DFT results

Compound & Space group & Theory & Result \\
\hline
P4/nmm CaHCl(001) on P21/c Sr2B2O5(001) & - & r2SCAN+rVV10 & work of separation 0.26 J/m²; shortest distance across 3.07 Å; interface dipole 0.24 eV \\
Mg2HgSeS2 & Cmc21 & Boltzmann equation in r2SCAN+rVV10 & share of the lattice thermal conductivity that is tunnelling between modes at 300 K by the Boltzmann equation in r2SCAN 8.69 %; ratio of the best direction's lattice thermal conductivity to the worst's at 300 K by the Boltzmann equation in r2SCAN 1.92; lattice thermal conductivity in its worst direction at 300 K by the Boltzmann equation in r2SCAN 1.24 W/(m K); mean width of the phonons, as a share of their frequency, at 300 K by the Boltzmann equation in r2SCAN 3.14 %; mean lattice thermal conductivity in r2SCAN with dispersion forces at 300 K 1.86 W/(m K) \\